{"compound": "thallium hexafluorogermanate", "space_group": "Fm-3m, No. 225", "method": "DFT (PBEsol)", "conventional cell volume (36 atoms) [Å³]": 612.6}
{"compound": "cesium hafnium fluoride (CsHfF5)", "space_group": "Cmm2, No. 35", "method": "r2SCAN meta-GGA", "cell volume V (14 atoms) [Å³]": 239.0}
{"compound": "CuO8P3", "space_group": "C2/m, No. 12", "method": "r2SCAN meta-GGA", "conventional cell volume [Å³]": 292.8, "number of atoms in the cell": 24}
{"compound": "zirconium niobium boride (ZrNbB2)", "space_group": "Amm2, No. 38", "method": "r2SCAN meta-GGA", "cell volume V [Å³]": 99.60, "number of atoms in the cell": 8}
{"compound": "lithium titanium chloride (LiTiCl3)", "space_group": "F222, No. 22", "method": "r2SCAN+U+rVV10", "unit cell volume (80 atoms) [Å³]": 1631}
{"compound": "Bi2In2SO5", "space_group": "P1", "method": "MACE-MPA-0 (machine-learned potential)", "unit cell volume [Å³]": 167.9, "number of atoms in the cell": 10}
{"compound": "Heusler AlCo2V", "method": "DFT (PBEsol)", "volume of the unit cell [Å³]": 183.7, "number of formula units Z": 4}
{"compound": "aluminum titanium oxide (Al2Ti2O7)", "space_group": "Cm, No. 8", "method": "r2SCAN meta-GGA", "volume of the unit cell (44 atoms) [Å³]": 462.4}
{"compound": "Hf2NbO6", "space_group": "P21/c", "method": "r2SCAN meta-GGA", "conventional cell volume (72 atoms) [Å³]": 815.0, "volume per atom [Å³]": 11.32}
{"compound": "Ba4BiTe2Br", "space_group": "I4/mmm", "method": "DFT (PBEsol)", "volume of the conventional unit cell (16 atoms) [Å³]": 663.7}
{"compound": "Al3CN2Ti9", "space_group": "P-3m1, No. 164", "method": "MACE-MPA-0 (machine-learned potential)", "cell volume (Z = 1) [Å³]": 212.4}
{"compound": "GaInNSb", "space_group": "Pm, No. 6", "method": "DFT (PBEsol)", "volume of the unit cell [Å³]": 174.5, "number of formula units Z": 2}
{"compound": "AsPr4Se3", "space_group": "I4/mmm, No. 139", "method": "r2SCAN+rVV10", "unit-cell volume [Å³]": 436.0, "number of atoms in the cell": 16}
{"compound": "B4C2Ce", "space_group": "I4/mmm, No. 139", "method": "r2SCAN meta-GGA", "cell volume [Å³]": 118.9, "number of formula units Z": 2, "volume per atom [Å³]": 8.490}
{"compound": "cesium chromium molybdenum chloride (Cs2CrMoCl6)", "space_group": "P-1, No. 2", "method": "r2SCAN+U", "unit cell volume (Z = 1) [Å³]": 303.7}
{"compound": "yttrium scandium copper oxide (YSc2Cu3O6)", "space_group": "C2/m, No. 12", "method": "DFT (PBEsol)", "remark": "doubtful: it relaxed to a cell whose proportions differ from the given one's by over 8%", "unit cell volume [Å³]": 320.1, "number of formula units Z": 2}
{"compound": "gallium titanium oxide (GaTi32O16)", "space_group": "R3m, No. 160", "method": "r2SCAN meta-GGA", "cell volume V (hexagonal axes) [Å³]": 1805, "number of atoms in the cell": 147, "volume per atom [Å³]": 12.28}
{"compound": "intermetallic Ni3In", "space_group": "P63/mmc, No. 194", "method": "r2SCAN meta-GGA", "unit cell volume [Å³]": 101.5, "number of formula units Z": 2}
{"compound": "titanium iron phosphide (Ti3Fe5P4)", "space_group": "Pm, No. 6", "method": "r2SCAN meta-GGA", "volume of the unit cell [Å³]": 146.0, "number of formula units Z": 1, "volume per atom [Å³]": 12.17}
{"compound": "wurtzite aluminum arsenide", "space_group": "P63mc, No. 186", "method": "DFT (PBEsol)", "remark": "doubtful", "unit-cell volume [Å³]": 91.84, "number of atoms in the cell": 4, "volume per atom [Å³]": 22.96}
{"compound": "indium gallium antimonide (InGa2Sb3)", "space_group": "C2221, No. 20", "method": "DFT (PBEsol)", "volume of the conventional unit cell (24 atoms) [Å³]": 731.4}
{"compound": "O2PbSeTi", "space_group": "P4/mmm, No. 123", "method": "DFT (PBEsol)", "unit cell volume (Z = 1) [Å³]": 80.72}
{"compound": "BrCl5Rb6", "space_group": "Cmmm, No. 65", "method": "DFT (PBEsol)", "unit cell volume (24 atoms) [Å³]": 720.9}
{"compound": "intermetallic Al2CoNi", "space_group": "P4/mmm, No. 123", "method": "rSCAN", "volume of the unit cell [Å³]": 46.14, "number of formula units Z": 1, "volume per atom [Å³]": 11.54}
{"compound": "LiAsO3", "space_group": "R3c", "method": "HSE06 hybrid DFT", "cell volume (hexagonal axes, 30 atoms) [Å³]": 252.3, "volume per atom [Å³]": 8.410}
{"compound": "C2CrN2Nb3", "space_group": "P-6m2, No. 187", "method": "DFT (PBE)", "remark": "not the ground state", "unit-cell volume [Å³]": 84.12, "number of formula units Z": 1, "volume per atom [Å³]": 10.51}
{"compound": "intermetallic Mo2RuIr5Al4", "space_group": "I4/mmm, No. 139", "method": "HSE06 hybrid DFT", "volume of the unit cell (Z = 2) [Å³]": 327.0}
{"compound": "Ga6As5Sb", "space_group": "Pmm2", "method": "DFT (PBEsol)", "unit-cell volume (Z = 1) [Å³]": 283.1, "volume per atom [Å³]": 23.59}
{"compound": "As2Cs2Ga2O", "space_group": "C2/m, No. 12", "method": "DFT (PBEsol)", "cell volume V [Å³]": 361.8, "number of formula units Z": 2}
{"compound": "barium cadmium titanium oxide (BaCdTi2O6)", "space_group": "Fm-3m, No. 225", "method": "HSE06 hybrid DFT", "unit cell volume (Z = 4) [Å³]": 478.0}
{"compound": "yttrium zirconium nitride (YZr2N3)", "space_group": "I4/mmm, No. 139", "method": "r2SCAN+D3(BJ)", "conventional cell volume [Å³]": 152.0, "number of formula units Z": 2}
{"compound": "CdFPSr", "space_group": "P4/nmm, No. 129", "method": "r2SCAN meta-GGA", "conventional cell volume [Å³]": 161.9, "number of atoms in the cell": 8}